Computed values

HfMoS6Sn in P3m1 was studied in PBEsol+DMFT, where its electronic heat capacity coefficient γ equals 8.667 mJ/(mol K²).

LaRhSi in P4/nmm was studied in PBEsol+DMFT, where its electronic heat capacity coefficient γ equals 1.464 mJ/(mol K²).